Crystal & Symmetry & Case & Functional & Remark & Result \\
\hline
K3O3SV & P21/m, monoclinic & Mo incorporated on the vanadium sublattice & r²SCAN with HSE06 band edges & further charges may be stable & (+/0) defect level above the top of the valence band 2.94 eV; (+/0) defect level below the bottom of the conduction band 1.40 eV \\
CdClS2Sb & Pnma, orthorhombic & Sn incorporated on the Sb sublattice & DD-RSH-CAM & further charges may be stable & (+/−) defect level above the top of the valence band 1.05 eV; (+/−) defect level below the bottom of the conduction band 1.60 eV \\
Li3BS3 (lithium orthothioborate) & Pnma, orthorhombic & Cr incorporated on the Li sublattice, crystallographic site 8d, x/a = 0.17, y/b = 0.51, z/c = 0.6 & r²SCAN with HSE06 band edges & further charges may be stable & (2+/+) defect level above the top of the valence band 0.87 eV; (2+/+) defect level below the bottom of the conduction band 3.27 eV; (+/0) defect level above the top of the valence band 2.27 eV; (+/0) defect level below the bottom of the conduction band 1.87 eV; (0/−) defect level above the top of the valence band 3.72 eV; (0/−) defect level below the bottom of the conduction band 0.41 eV \\
β-gallium monoselenide & P63/mmc, hexagonal & Ga vacancy & r²SCAN+rVV10 with HSE06 band edges & further charges may be stable & (0/−) defect level above the top of the valence band 0.06 eV; (0/−) defect level below the bottom of the conduction band 1.82 eV; (−/2−) defect level above the top of the valence band 1.67 eV; (−/2−) defect level below the bottom of the conduction band 0.21 eV; (2−/3−) defect level above the top of the valence band 1.70 eV; (2−/3−) defect level below the bottom of the conduction band 0.18 eV \\
MgP2 & P43212 & Se on P's site, site 8b at 0.02 0.02 0.63 & HSE06 & further charges may be stable & (+/−) defect level above the top of the valence band 1.53 eV; (+/−) defect level below the bottom of the conduction band 0.63 eV \\
As4Ga3In & P-43m, cubic & H at an interstitial site & DD-RSH-CAM & - & (+/−) defect level above the top of the valence band 0.94 eV; (+/−) defect level below the bottom of the conduction band 0.19 eV \\
rock-salt magnesium monoxide & - & Ga incorporated on the Mg sublattice complexed with N incorporated on the O sublattice & HSE06 & Ga_Mg–N_O(+4) may not be converged & (4+/2+) defect level above the top of the valence band 0.10 eV; (4+/2+) defect level below the bottom of the conduction band 6.44 eV \\
B-ditantalum pentoxide & C2/c, monoclinic & Ta vacancy & r²SCAN with HSE06 band edges & - & (+/0) defect level above the top of the valence band 0.92 eV; (+/0) defect level below the bottom of the conduction band 3.77 eV; (0/−) defect level above the top of the valence band 1.74 eV; (0/−) defect level below the bottom of the conduction band 2.95 eV; (−/2−) defect level above the top of the valence band 2.20 eV; (−/2−) defect level below the bottom of the conduction band 2.49 eV \\
As4Be2GeSn & I-4, tetragonal & Al incorporated on the Ge sublattice & r²SCAN with HSE06 band edges & - & (0/−) defect level above the top of the valence band 0.03 eV; (0/−) defect level below the bottom of the conduction band 1.28 eV \\
BaTa2O6 (barium metatantalate) & P-31m, trigonal & La incorporated on the Ba sublattice & HSE06 & - & (+/−) defect level above the top of the valence band 4.86 eV; (+/−) defect level below the bottom of the conduction band 1.08 eV \\
K2NiF4-type calcium orthosilicate & - & Si vacancy & r²SCAN with HSE06 band edges & - & (3−/4−) defect level above the top of the valence band 2.58 eV; (3−/4−) defect level below the bottom of the conduction band 3.54 eV \\
alumotantite (aluminum orthotantalate) & - & O vacancy, crystallographic site 8d, x/a = 0.23, y/b = 0.19, z/c = 0.08 & DD-RSH-CAM & further charges may be stable & (2+/+) defect level above the top of the valence band 4.67 eV; (2+/+) defect level below the bottom of the conduction band 1.50 eV; (+/0) defect level above the top of the valence band 5.01 eV; (+/0) defect level below the bottom of the conduction band 1.16 eV \\
rutile tin(IV) oxide & - & In incorporated on the Sn sublattice complexed with an O vacancy & r2SCAN & at or just beyond a band edge in HSE06 & (+/−) defect level above the top of the valence band 1.88 eV \\
Li8Nb2O9 & P-1, triclinic & antisite Li on the Nb sublattice, 2i position, fractional coordinates 0.14, 0.12, 0.86 & r²SCAN with HSE06 band edges & further charges may be stable & (2−/3−) defect level above the top of the valence band 2.69 eV; (2−/3−) defect level below the bottom of the conduction band 2.25 eV; (3−/4−) defect level above the top of the valence band 3.20 eV; (3−/4−) defect level below the bottom of the conduction band 1.74 eV \\
Os2Si3 & Pbcn & Al on Si's site, site 8d at 0.18 0.06 0.59 & r²SCAN with HSE06 band edges & - & (0/−) defect level above the top of the valence band 0.00 eV; (0/−) defect level below the bottom of the conduction band 1.42 eV \\
cubic AgIn5S8 & - & interstitial In & r²SCAN with HSE06 band edges & further charges may be stable & (3+/2+) defect level above the top of the valence band 0.85 eV; (3+/2+) defect level below the bottom of the conduction band 0.10 eV; (2+/+) defect level above the top of the valence band 0.90 eV; (2+/+) defect level below the bottom of the conduction band 0.05 eV; (+/0) defect level above the top of the valence band 0.94 eV; (+/0) defect level below the bottom of the conduction band 0.01 eV \\
TiFeRuSi & F-43m & In on Si's site & r²SCAN with HSE06 band edges & - & (0/−) defect level above the top of the valence band 0.00 eV; (0/−) defect level below the bottom of the conduction band 1.37 eV \\
Cd2MgTe3 & Cc, monoclinic & Al incorporated on the Mg sublattice & r²SCAN+rVV10 with HSE06 band edges & - & (+/0) defect level above the top of the valence band 2.12 eV; (+/0) defect level below the bottom of the conduction band 0.02 eV \\
α-dibismuth trimolybdenum dodecaoxide & - & H at an interstitial site & r²SCAN with HSE06 band edges & - & (+/0) defect level above the top of the valence band 2.87 eV; (+/0) defect level below the bottom of the conduction band 0.82 eV \\
AgBa2Si3 & Fddd, orthorhombic & Ba vacancy, 16g (0.12, 0.12, 0.0) & r²SCAN with HSE06 band edges & - & (0/−) defect level above the top of the valence band 0.01 eV; (0/−) defect level below the bottom of the conduction band 0.16 eV; (−/2−) defect level above the top of the valence band 0.04 eV; (−/2−) defect level below the bottom of the conduction band 0.13 eV \\
Li2GeO3 (lithium metagermanate) & Cmc21, orthorhombic & Cr incorporated on the Li sublattice & HSE06 & - & (3+/2+) defect level above the top of the valence band 0.16 eV; (3+/2+) defect level below the bottom of the conduction band 5.51 eV; (2+/+) defect level above the top of the valence band 2.47 eV; (2+/+) defect level below the bottom of the conduction band 3.20 eV; (+/−) defect level above the top of the valence band 4.51 eV; (+/−) defect level below the bottom of the conduction band 1.16 eV \\
BaAl(BO3)F2 & P-62c & V on Al's site & HSE06 & - & (2+/+) defect level above the top of the valence band 1.29 eV; (2+/+) defect level below the bottom of the conduction band 7.01 eV; (+/0) defect level above the top of the valence band 3.05 eV; (+/0) defect level below the bottom of the conduction band 5.25 eV; (0/−) defect level above the top of the valence band 5.64 eV; (0/−) defect level below the bottom of the conduction band 2.66 eV \\
molybdenite (moly disulfide) & P63/mmc, hexagonal & Cl incorporated on the S sublattice complexed with a Mo vacancy & HSE06 & - & (0/−) defect level above the top of the valence band 0.36 eV; (0/−) defect level below the bottom of the conduction band 1.08 eV; (−/2−) defect level above the top of the valence band 0.93 eV; (−/2−) defect level below the bottom of the conduction band 0.51 eV \\
rhombohedral β-cuprous thiocyanate & - & antisite N on the S sublattice & r²SCAN with HSE06 band edges & - & (0/−) defect level above the top of the valence band 0.90 eV; (0/−) defect level below the bottom of the conduction band 2.52 eV \\
HfO2 & Pca21 & Si on Hf's site next to interstitial O & HSE06 & - & (2+/+) defect level above the top of the valence band 1.09 eV; (2+/+) defect level below the bottom of the conduction band 5.00 eV; (+/0) defect level above the top of the valence band 1.20 eV; (+/0) defect level below the bottom of the conduction band 4.88 eV; (0/2−) defect level above the top of the valence band 2.33 eV; (0/2−) defect level below the bottom of the conduction band 3.76 eV \\
monoclinic NaSbS2 & C2/c & interstitial Sb & r²SCAN with HSE06 band edges & further charges may be stable & (0/−) defect level above the top of the valence band 0.69 eV; (0/−) defect level below the bottom of the conduction band 0.88 eV \\
I2OTa & C2/m, monoclinic & F incorporated on the O sublattice & r²SCAN+rVV10 with HSE06 band edges & further charges may be stable & (+/0) defect level above the top of the valence band 1.63 eV; (+/0) defect level below the bottom of the conduction band 0.05 eV \\
Mg3MoN4 & Pmn21, orthorhombic & interstitial N & r²SCAN with HSE06 band edges & further charges may be stable & (0/−) defect level above the top of the valence band 2.92 eV; (0/−) defect level below the bottom of the conduction band 1.33 eV; (−/3−) defect level above the top of the valence band 4.22 eV; (−/3−) defect level below the bottom of the conduction band 0.03 eV \\
1:2 ordered perovskite barium magnesium tantalum oxide & - & N incorporated on the O sublattice, atomic position 3e: 0.5, 0, 0 & DD-RSH-CAM & further charges may be stable & (0/−) defect level above the top of the valence band 2.79 eV; (0/−) defect level below the bottom of the conduction band 3.31 eV \\
ThCl4 (thorium chloride) & I41/amd, tetragonal & H at an interstitial site & r²SCAN+rVV10 with HSE06 band edges & - & (+/−) defect level above the top of the valence band 3.02 eV; (+/−) defect level below the bottom of the conduction band 2.29 eV \\
In3GaO6 & Ia-3 & Cl on O's site & HSE06 & further charges may be stable & (+/0) defect level above the top of the valence band 2.72 eV; (+/0) defect level below the bottom of the conduction band 0.02 eV \\
Ca6HfO8 & Fm-3m, cubic & antisite Hf on the Ca sublattice & HSE06 & - & (2+/+) defect level above the top of the valence band 5.17 eV; (2+/+) defect level below the bottom of the conduction band 0.67 eV; (+/0) defect level above the top of the valence band 5.64 eV; (0/−) defect level above the top of the valence band 5.68 eV \\